* FeIr3 (Pm-3m): HISS (remark: not the ground state; doubtful) mean density of states in a window of roughly ±0.2 eV centred on E_F 0.549 states/eV per atom, average electron speed at the Fermi level 7.028 10⁵ m/s
* BaSrAg2P2 (P-3m1): vdW-DF2 lowest zone-center optical phonon frequency (negative if imaginary) 65.29 cm⁻¹